Calculated properties

compound; symmetry; theory; remark; result
TiFeP; P-62m; MACE-MPA-0 (machine-learned potential); -; "conventional cell volume 109.1 Å³; number of atoms in the cell 9; volume per atom 12.12 Å³"
PdSr3O4; Pbam; r²SCAN; -; conventional cell volume (Z = 2) 264.5 Å³
BeN3Cl; C2/m; r²SCAN+rVV10; -; "conventional cell volume 312.8 Å³; number of formula units Z 4; volume per atom 15.64 Å³"
Ni2CuCaBa2F14; Cc; r²SCAN+U; -; "conventional cell volume 1046 Å³; number of formula units Z 4"
HfScSbO6; P312; SevenNet-0+D3(BJ) (machine-learned potential); -; conventional cell volume (9 atoms) 109.1 Å³
GaS; P-6m2; PBE+D3(BJ); -; conventional cell volume (8 atoms) 173.4 Å³
NbInC2; P6_3mc; PBE; -; "conventional cell volume 125.1 Å³; number of formula units Z 2; volume per atom 15.64 Å³"
Na2SiTeO6; P-1; r²SCAN; -; "conventional cell volume 228.0 Å³; number of formula units Z 2"
ZnNi2Mg; Fm-3m; PET-OMat-S (machine-learned potential); -; "conventional cell volume 205.2 Å³; number of atoms in the cell 16; volume per atom 12.82 Å³"
AlNiY; P-62m; PBEsol; -; "conventional cell volume 158.6 Å³; number of atoms in the cell 9"
Bi4Mg5Ca; P-3m1; r²SCAN+rVV10; -; "conventional cell volume (Z = 1) 285.6 Å³; volume per atom 28.56 Å³"
CoMn2O6H; Pmn2_1; r²SCAN+rVV10; -; "conventional cell volume 163.2 Å³; number of atoms in the cell 20"
GaAl2P3; P3m1; r²SCAN; -; "conventional cell volume 122.8 Å³; number of formula units Z 1"
Ti2YLaO6; Pm; SevenNet-l3i5 (machine-learned potential); doubtful: it relaxed to a cell whose proportions differ from the given one's by over 8%; conventional cell volume (10 atoms) 135.3 Å³
Al2GdLaO6; R32; r²SCAN; -; "conventional cell volume (hexagonal axes) 318.9 Å³; number of formula units Z 3"
Ca2CdO3; Immm; MACE-MPA-0 (machine-learned potential); -; conventional cell volume (Z = 2) 166.5 Å³